Computed values

revPBE predicts that barium tin sulfide (BaSnS3) [P63/mmc, #194] has a unit cell volume of 278.5 Å³, a number of atoms in the cell of 10 and a volume per atom of 27.85 Å³.
OFR2 gives the Zr-Cu-Sn compound ZrCu2Sn2 [I4/mmm, #139] a cell volume V of 186.2 Å³, a number of formula units Z of 2 and a volume per atom of 18.62 Å³.
PBE predicts that tantalum niobium phosphide (TaNbP2) [Pmm2, #25] has a conventional cell volume of 63.93 Å³, a number of formula units Z of 1 and a volume per atom of 15.98 Å³.
PBE+D3(BJ) gives BiSb3Se2Te4 [Cm, #8] a volume of the conventional unit cell (Z = 2) of 605.0 Å³.